Simulation summary

Formula & Space group & Theory & Result \\
\hline
monoclinic H$_8$LaN$_4$Na & Cc & r²SCAN & atomic volume 10 A^3/atom \\
tetragonal O$_{10}$PaTh$_4$ & I4/m & r²SCAN shifted to the HSE06 gap & calculated absorption threshold measured from the band-gap energy 0.13 eV; optical absorption edge at 10 μm⁻¹ (direct transitions only) 2.42 eV; absorption coefficient at 589 nm from direct transitions 0.00 per μm; η$_{max}$ of an ideal 0.5 μm thick solar cell (direct transitions only) 15.9 % \\